First-principles data

[r2SCAN] Ni10Ga6B [P-31m, trigonal]: Drude plasma frequency = 3.91 eV, rms Fermi velocity ⟨v_F²⟩^(1/2) = 4.23 ×10⁵ m/s, product of resistivity and mean free path = 14.2 ×10⁻¹⁶ Ω m², minimum plasma frequency = 3.75 eV, largest principal plasma frequency = 4.19 eV, ρλ product along the best axis = 12.1 ×10⁻¹⁶ Ω m²
[r2SCAN+SOC] palladium dibromide (PdBr2) [C2/c, monoclinic], electrons in the conduction band (remark: The undoped crystal's own electrons and holes change the coefficient by 10 μV/K or more up to 10¹⁹ per cm³ at 900 K, and the second set's often at heavier doping and lower temperature too. Those values hang on the gap, and on giving electrons and holes the same relaxation time. r2SCAN usually makes a gap too narrow. HSE06 gives these bands a gap of 1.84 eV): peak τ-scaled power factor σS²/τ at 300 K under the constraint abs(S) ≥ 100 μV K⁻¹ = 10 ×10¹⁰ W/(m K² s)
[r2SCAN+U] FeGeF4 [Pmn21, orthorhombic]: E(VB) − E(VB−1) in the spin channel of the valence-band maximum = 0.77 eV
[r2SCAN with HSE06 band edges] dibarium germanate (Ba2GeO4) [P21/c, monoclinic], aluminum replacing germanium (AlGe) (remark: further charges may be stable): transition level ε(-/0) measured from the VBM = 1.40 eV, transition level ε(-/0) measured down from the CBM = 4.43 eV
[r2SCAN] HfMnSi2 [Immm, orthorhombic]: N(EF) with SOC = 0.36 per eV per atom, atomisation energy per atom including spin-orbit effects = 5.25 eV atom⁻¹
[r2SCAN] CaYMg2 [P4/mmm]: Drude plasma frequency = 4.16 eV, rms Fermi velocity ⟨v_F²⟩^(1/2) = 5.37 ×10⁵ m/s, product of resistivity and mean free path = 15.8 ×10⁻¹⁶ Ω m², minimum plasma frequency = 3.68 eV, largest principal plasma frequency = 4.38 eV, ρλ product along the best axis = 14.6 ×10⁻¹⁶ Ω m²
[PBEsol] MgPb2Sn2S5 [Imm2, orthorhombic]: lowest zone-center optical phonon frequency (negative if imaginary) = -65.53 cm-1
[r2SCAN] Zr2AgIn [P4/mmm, tetragonal]: average vacancy-set energy = 1.71 eV
[r2SCAN+U] Cr2P5O15 [P2/c, monoclinic]: energy above the hull (EAH) = 61 meV/atom, ρ = 3.07 g cm⁻³
[r2SCAN+U+rVV10] Ba2VI6 [P21/c]: spin splitting between the valence band edges = 0.58 eV, E_CBM(opposite spin) − E_CBM = 0.52 eV
[r2SCAN+rVV10] ordered ZnTe0.5Se0.5 [P-4m2, tetragonal]: Pugh's ratio B/G = 2.18, longitudinal speed of sound = 4.14 km/s, speed of sound (transverse waves) = 2.21 km/s, mean acoustic wave velocity = 2.47 km/s, T_Debye = 250 K, κL,min = 0.55 W/(m·K)
[r2SCAN+rVV10] C4H5EuN2O7S [P21/c, monoclinic]: Eu atomic magnetic moment μ(Eu) = 5.98 μB
[r2SCAN] Sr2MnGaS5 [P1, triclinic]: hole effective mass mh* at 15° from the (001) normal = 11 m_0, mh* (19° from b) = 14 m_0, hole mass 15° off the bc-plane normal = 23 m_0
[PBEsol] Rb2VMnF6 [Fm-3m, cubic]: lowest zone-center optical phonon frequency (negative if imaginary) = 91.62 cm-1
[r2SCAN] Ta3Mo3N4 [P4mm, tetragonal]: imaginary dielectric function ε2 (interband only) at 3 eV = 14, imaginary dielectric function ε2 (interband only) at 5 eV = 13
[r2SCAN] ZnTiTeO6 [P-31c]: energy above the hull (EAH) = 44 meV/atom, cohesive energy per atom = 4.73 eV atom⁻¹, ρ = 5.59 g cm⁻³, formation enthalpy with spin-orbit coupling = -1.893 eV atom⁻¹
[r2SCAN] MgCd4HgS6 [Cm, monoclinic], neutral sulfur monovacancy (VS) (site 2 of 6), 36-atom cell, from the pure elements: E_f = 3.21 eV
[r2SCAN] crystalline TiAlN2/Al2O3 gate stack, with 2 O/nm² at the interface (remark: a learned potential made the glass): vacuum work function of the separated metal slab = 4.602 eV, unrelaxed W_sep = 3.813 J/m²
[r2SCAN] Sc2NiSi [P21/m, monoclinic]: ρ = 4.20 g cm⁻³, energy relative to competing phases = 33 meV/atom, cohesive energy per atom = 5.04 eV atom⁻¹, total density of states (TDOS) at EF = 0.19 per eV per atom
[r2SCAN] TaV2P [Cmcm]: real relative permittivity (n² − k²) at 633 nm = 3.2, imaginary permittivity ε″ at 633 nm = 25
[r2SCAN] Li3GdAs2 [P-3m1, trigonal]: net spin moment = 0.00 μB per atom
[r2SCAN+rVV10] CuSbS3(11-20) [R-3, rhombohedral], top layer S, then 2 S and Cu2Sb2: occupied surface-state level above the bulk VBM = 0.39 eV, direction-averaged surface stress (tensile positive) = 0.0 N/m
[r2SCAN+rVV10] MgSn2Cl6 [C2/m]: average distance from the Sn site to its 6 nearest neighbors = 2.880 angstrom
[r2SCAN+U] KRa2Ni2F9 [R3m, rhombohedral]: net spin moment = 0.00 μB per atom